Simulation summary

## LiBeP in P63mc, (21-30) surface
r2SCAN+rVV10 results
remark: perhaps lowered by a distortion
surface energy σ: 1.11 J/m2

## cubic radium strontium titanium oxide (RaSrTi2O6) in Pm-3m, cubic, (310) facet
r2SCAN+rVV10 results
surface energy σ: 1.38 J/m2

## tetragonal La3Cu4P4O2(101) surface in I4/mmm, tetragonal, d_slab = 11.8 Å
r2SCAN meta-GGA results
surface energy σ: 1.06 J/m2

## tetragonal Zr-In compound ZrIn(101) surface in P4/mmm, tetragonal, ZrIn-terminated, with ZrIn beneath
r2SCAN meta-GGA results
surface energy σ: 1.34 J/m2

## monoclinic gadolinium aluminum tantalum oxide (Gd3AlTa4O12) in Pm, monoclinic, (101) facet
r2SCAN meta-GGA results
remark: may be polar
surface energy σ: 1.53 J/m2

## monoclinic Sc6SiS5(10-1) surface in C2/m, monoclinic, Sc6SiS5-terminated, with Sc6SiS5 beneath
r2SCAN meta-GGA results
surface energy σ: 0.69 J/m2

## NbRhGe in F-43m, (100) surface
r2SCAN meta-GGA results
surface energy σ: 2.47 J/m2

## D022 HfAl3(112) surface
r2SCAN meta-GGA results
surface energy σ: 1.64 J/m2

## rhombohedral B2S3(11-20) surface in R3, rhombohedral
r2SCAN meta-GGA results
surface energy σ: 0.07 J/m2

## orthorhombic Ir3Ge2Te(010) surface in Pnma, orthorhombic
r2SCAN+rVV10 results
surface energy σ: 1.28 J/m2

## cubic nickel iridium phosphide (NiIrP6) in Pn-3, cubic, (110) facet
r2SCAN meta-GGA results
surface energy σ: 1.27 J/m2

## orthorhombic SiSe(011) surface in Pnma, orthorhombic
r2SCAN+D4 results
surface energy σ: 0.17 J/m2

## Cu3TeSe2 in Imm2, (130) surface
r2SCAN meta-GGA results
surface energy σ: 0.33 J/m2

## orthorhombic ScSeS(101) surface in Pnma, orthorhombic
r2SCAN+rVV10 results
surface energy σ: 0.56 J/m2

## hexagonal ruthenium boride (Ru2B3) in P63/mmc, hexagonal, (20-23) facet
r2SCAN meta-GGA results
surface energy σ: 3.01 J/m2

## tetragonal zirconium copper arsenide (Zr4CuAs) in P4/mcc, tetragonal, (101) facet, d_slab = 6.2 Å
N12 results
remark: doubtful: it includes the strain energy of another functional's geometry
surface energy σ: 1.89 J/m2

## orthorhombic Mg-Zr compound MgZr8(110) surface in Cmcm, orthorhombic
DFT (PBEsol) results
surface energy σ: 1.66 J/m2

## tetragonal Ti6ON2(210) surface in P42/mnm, tetragonal
r2SCAN meta-GGA results
surface energy σ: 2.25 J/m2

## cubic palladium germanide (Pd7Ge) in Fm-3m, cubic, (100) facet
RPBE results
surface energy σ: 1.17 J/m2

## rhombohedral Pd-Ni compound Pd3Ni4(11-20) surface in R3m, rhombohedral, d_slab = 6.6 Å
PET-OMat-S (machine-learned potential) results
surface energy σ: 1.74 J/m2

## perovskite CaMoO3(100) surface
DFT (PBEsol) results
surface energy σ: 1.45 J/m2

## reidite (ZrSiO4) in I41/a, tetragonal, (101) facet, ZrO-terminated, with O beneath
r2SCAN meta-GGA results
surface energy σ: 1.72 J/m2

## cubic CdPo(331) surface in F-43m, cubic
r2SCAN+rVV10 results
surface energy σ: 0.40 J/m2

## Rb5TlSe4 in Pmmn, (011) surface
r2SCAN+rVV10 results
surface energy σ: 0.25 J/m2